Calculated properties

Within rVV10, Zr4SnSe5Te5 [No. 156] is found to have a density of states N(E) averaged over approximately EF ± 0.4 eV of 0.320 states/eV per atom.
ZnIn2GeN4 [No. 121] was studied in HSE06 + spin-orbit coupling, where its Seebeck coefficient S (undoped, DOS scattering, 900 K) equals -816 μV K⁻¹.
Ag2PdF3Br [No. 38] was studied in hybrid DFT (HSE06), where its theoretical band gap equals 1.95 eV.
Within DFT (r2SCAN), BaCaAs2O7 [No. 2] is found to have a shear modulus of elasticity of 20.6 GPa, a tensile modulus of 55.6 GPa, a lateral contraction ratio ν of 0.35, a density of 4.41 g/cc, an incompressibility K of 59.2 GPa and a Ranganathan–Ostoja-Starzewski anisotropy index of 4.6.
Within r2SCAN with HSE06 band edges, Al replacing Ti (Al_Ti) in CaSc2TiO6 [No. 146] (remark: further charges may be stable) is found to have a photoluminescence linewidth at 300 K for recombination of a conduction-band electron with the defect in charge state 0 of 0.75 eV.
Within DFT (r2SCAN), ScPd3 [P63/mmc] is found to have a Pd quadrupolar coupling constant CQ (absolute value) of 79.3 MHz and a highest pure quadrupole resonance frequency of palladium of 23.3 MHz.
AgGeS2 [No. 31] was studied in DFT (r2SCAN) (remark: metallic, and in good metals electrons carry most of the heat), where its B/G ratio equals 3.11, its longitudinal speed of sound equals 3.82 km/s, its shear sound velocity equals 1.81 km/s, its average elastic wave velocity vm equals 2.04 km/s, its T_Debye equals 218 K and its minimum lattice thermal conductivity κ_min equals 0.53 W/(m·K).
Within DFT (r2SCAN), Sc3PdPt2In3 [No. 189] is found to have a N(EF) with SOC of 0.56 per eV per atom.